Computed values

Formula & Symmetry & System & Method & Result \\
\hline
trigonal GeO$_2$(10$\bar{1}$1) on top of cubic RuSi(100) & - & - & r2SCAN+rVV10 with HSE06 band edges & band offset VBM(film) − VBM(substrate) -3.43 eV; band offset CBM(film) − CBM(substrate) 1.31 eV \\
Al$_2$InN$_3$ & Imm2 & neutral nitrogen-site vacancy (VN) (next to 2 Al), supercell size: 54 atoms & GGA-PBEsol & total spin moment per cell 0.926 μB; largest local magnetic moment (spin contribution) 0.035 μB \\
Cr$_2$Se$_3$(0001) surface & P$\bar{3}$1c & - & r²SCAN & WF 4.8 eV \\
HgGa4Sb4Te & R3m & Sb on Te's site, in the growth that favours it most & r2SCAN+rVV10 with HSE06 band edges & defect formation energy of the 0 charge state for E$_F$ at the valence band edge 0.74 eV; defect formation energy of the -1 charge state for E$_F$ at the valence band edge 0.76 eV \\
OSc$_3$Zr & P4/mmm & - & r2SCAN, from the optical spectrum & free-carrier plasma frequency ω$_p$ 2.37 eV \\
In$_3$Ni$_5$ & Cmmm & (010) biaxial strain, ε = -0.8% & r²SCAN & atomic volume 14 Å³/atom \\
Li3Pu3VS8 & R-3m & - & r²SCAN & mean atoms-in-molecules (AIM) charge on Li 0.91 e; mean atoms-in-molecules (AIM) charge on Pu 1.86 e; mean atoms-in-molecules (AIM) charge on V 1.57 e; mean atoms-in-molecules (AIM) charge on S -1.23 e \\
Cl$_2$Ni$_2$O$_3$Te & P2$_1$/m & - & r2SCAN+U+rVV10 & maximum local magnetic moment 1.67 μB; saturation magnetisation μ_0M_s 0.00 T; ferromagnetic stabilization energy relative to the lowest competing magnetic order -15 meV per magnetic atom \\